Within r2SCAN+rVV10, La3ZnO [Imma] is found to have a S_vib at 50 K of 38.5 J/(mol K), a S_vib at 100 K of 90.5 J/(mol K), a S_vib at 200 K of 161.0 J/(mol K), a S_vib at 298 K of 207.0 J/(mol K), a S_vib at 600 K of 292.0 J/(mol K) and a S_vib at 1000 K of 355.0 J/(mol K).